DFT results

We ran HSE06 on NaNCO in R3m and found that its volume of the unit cell (hexagonal axes) is 173.8 Å³, its number of formula units Z is 3 and its volume per atom is 14.49 Å³.